Formula, Space group, Functional, Result
La4AuZn, Pnma, r2SCAN, total spin magnetic moment with spin-orbit coupling 0.49 μB per formula unit
Ba3PdAl10O20, No. 12, r2SCAN with spin–orbit coupling, energy separation of the spin-split valence bands 0.00 meV; α (VB spin splitting) 0.00 eV Å; conduction-band spin splitting Δ_c 0.00 meV; conduction-band spin-splitting coefficient α 0.00 eV Å